First-principles data

1. Ga2InTlCl8 (P-3): r2SCAN+rVV10 shifted to the HSE06 gap onset of direct absorption at 1 per μm 4.62 eV, calculated onset above band gap 0.02 eV, onset of direct absorption at 10 per μm 4.77 eV, direct absorption at 589 nm 0.00 per μm, efficiency of an ideal solar cell 0.5 μm thick by direct absorption 0.0 %
2. VAlLa2O6 (P21/c): r2SCAN+U shifted to the HSE06 gap onset of direct absorption at 1 per μm 4.62 eV, calculated onset above band gap 1.85 eV, onset of direct absorption at 10 per μm 4.87 eV, direct absorption at 589 nm 0.00 per μm, efficiency of an ideal solar cell 0.5 μm thick by direct absorption 2.1 %
3. Pr3AsS5Cl2 (Cc): r2SCAN shifted to the HSE06 gap (remark: 4f levels left out) onset of direct absorption at 1 per μm 3.17 eV, calculated onset above band gap 0.04 eV, onset of direct absorption at 10 per μm 3.69 eV, direct absorption at 589 nm 0.00 per μm, efficiency of an ideal solar cell 0.5 μm thick by direct absorption 2.9 %
4. NaBBr3 (P21/c): r2SCAN+rVV10 shifted to the HSE06 gap onset of direct absorption at 1 per μm 5.81 eV, calculated onset above band gap 0.22 eV, onset of direct absorption at 10 per μm 6.04 eV, direct absorption at 589 nm 0.00 per μm, efficiency of an ideal solar cell 0.5 μm thick by direct absorption 0.0 %
5. Sn2BaF10 (C2/c): r2SCAN shifted to the HSE06 gap onset of direct absorption at 1 per μm 7.06 eV, calculated onset above band gap 0.14 eV, onset of direct absorption at 10 per μm 7.55 eV, direct absorption at 589 nm 0.00 per μm, efficiency of an ideal solar cell 0.5 μm thick by direct absorption 0.0 %
6. queitite (Pb4Zn2Si3O15S): r2SCAN shifted to the HSE06 gap + SOC onset of direct absorption at 1 per μm 4.63 eV, calculated onset above band gap 0.22 eV, onset of direct absorption at 10 per μm 5.03 eV, direct absorption at 589 nm 0.00 per μm, efficiency of an ideal solar cell 0.5 μm thick by direct absorption 0.0 %
7. AuMgCsS2 (Cmme): r2SCAN+rVV10 shifted to the HSE06 gap onset of direct absorption at 1 per μm 3.22 eV, calculated onset above band gap 0.33 eV, onset of direct absorption at 10 per μm 3.97 eV, direct absorption at 589 nm 0.00 per μm, efficiency of an ideal solar cell 0.5 μm thick by direct absorption 3.2 %
8. HgMgSrF6 (P-31c): r2SCAN shifted to the HSE06 gap onset of direct absorption at 1 per μm 5.91 eV, calculated onset above band gap 0.75 eV, onset of direct absorption at 10 per μm 6.77 eV, direct absorption at 589 nm 0.00 per μm, efficiency of an ideal solar cell 0.5 μm thick by direct absorption 0.0 %
9. In2LaLiCl6 (C2/m): r2SCAN+rVV10 shifted to the HSE06 gap onset of direct absorption at 1 per μm 3.92 eV, calculated onset above band gap 0.15 eV, onset of direct absorption at 10 per μm 4.43 eV, direct absorption at 589 nm 0.00 per μm, efficiency of an ideal solar cell 0.5 μm thick by direct absorption 0.1 %
10. HfTlLiCl6 (P-31c): r2SCAN+rVV10 shifted to the HSE06 gap onset of direct absorption at 1 per μm 4.65 eV, calculated onset above band gap 0.32 eV, onset of direct absorption at 10 per μm 4.76 eV, direct absorption at 589 nm 0.00 per μm, efficiency of an ideal solar cell 0.5 μm thick by direct absorption 0.0 %
11. CrLi3F6 (Pna21): r2SCAN+U shifted to the HSE06 gap onset of direct absorption at 1 per μm 6.27 eV, calculated onset above band gap 0.22 eV, onset of direct absorption at 10 per μm 8.48 eV, direct absorption at 589 nm 0.00 per μm, efficiency of an ideal solar cell 0.5 μm thick by direct absorption 0.0 %
12. AlPdKF6 (P312): r2SCAN shifted to the HSE06 gap onset of direct absorption at 1 per μm 4.27 eV, calculated onset above band gap 0.06 eV, onset of direct absorption at 10 per μm 6.45 eV, direct absorption at 589 nm 0.00 per μm, efficiency of an ideal solar cell 0.5 μm thick by direct absorption 0.0 %